According to MACE-MPA-0 (machine-learned potential), orthorhombic Ti3Ag3Au (#63) (Cmcm order with 44% unlike pairs) has a mean atomic volume of 17 Å³ per atom.
At the MACE-MPA-0+D3(BJ) (machine-learned potential) level, tetragonal Sr4SbBiO (#107) shows a mean atomic volume of 30 Å³ per atom.